First-principles data

| Crystal | Space group | System | Method | Remark | Result |
|---|---|---|---|---|---|
| rhombohedral Cs2Pb3Po(CO3)2F2 | R3m | - | PBE0 | - | volume 22.6 Å³ per atom |
| tetragonal Ca3PbS4 | P4/mmm | - | GGA-PBEsol | - | mean electron effective mass 0.18 electron masses |
| film of WIr on ZnO(0001) | - | - | r2SCAN with HSE06 band edges | this method failed its lab check | electron barrier -0.47 eV; hole barrier 2.97 eV |
| orthorhombic Zr3NiIr2ZnIn2 | Amm2 | - | r²SCAN | - | field gradient Vzz (Ni) 2.47 ×10²¹ V/m²; field gradient's asymmetry (Ni) 0.52; quadrupole coupling size (Ni) 9.69 MHz; highest NQR line (Ni) 5.06 MHz; field gradient Vzz (Zn) 0.93 ×10²¹ V/m²; field gradient's asymmetry (Zn) 0.23 |
| orthorhombic Cs2InBr2Cl3 | Fmm2 | - | r²SCAN | doubtful | hole mass (harmonic mean over directions) 2.023 m_e |
| TaAsO5 | P4/nmm | on the lattice of TaPO5 | HSE06+BSE | - | binding energy of the lowest direct exciton 1.495 eV; energy of the lowest bright exciton 5.574 eV; refractive index at 589 nm with excitons 2.005 |
| Ca3Ge5 | P-62m | - | r²SCAN | - | colour CIELAB (L*) 74; colour CIELAB (a*) -3; colour CIELAB (b*) -2; colour CIELAB (C*) 3 |
| Al5PtCo2 | I4/mmm | - | PET-OMat-S (machine-learned potential) | - | lowest optical phonon at the zone centre (negative if imaginary) 58.56 cm⁻¹ |
| tetragonal Ba2MgAg2 | P4/mbm | - | r²SCAN | - | permittivity at 633 nm (ε1) -8.8; permittivity at 633 nm (ε2) 8.3 |
| M'-YTaO4 | P2/c | neutral V_O, O-rich | r²SCAN | - | formation energy 6.34 eV |
| monoclinic (VO)2F4·3H2O | C2/c | - | HSE | - | calculated least direct gap 4.56 eV |
| orthorhombic MgO | Ibam | - | r²SCAN | - | mean electron effective mass 0.42 electron masses |
| hexagonal PrPdZn | P-62m | - | r²SCAN | - | width of hyperbolic range 0.00 eV; mean interband ε2 from 800 to 2500 nm 42 |
| Sr3In9Al2 | Immm | - | r²SCAN | - | interband ε2 (0.5 eV) 82; interband ε2 (0.75 eV) 49; interband ε2 (1 eV) 40; interband ε2 (1.25 eV) 35; interband ε2 (1.5 eV) 29; interband ε2 (2 eV) 29 |
| monoclinic ordered Mg1.5Zn0.25Cd0.25IrSi | Cm | - | GGA-PBEsol | - | volume 16.3 Å³ per atom |
| tetragonal Ti2Fe | I4/mcm | - | r²SCAN | - | density 5.43 g/cm³; cohesive energy 4.68 eV/atom; states at Fermi level 1.09 per eV per atom |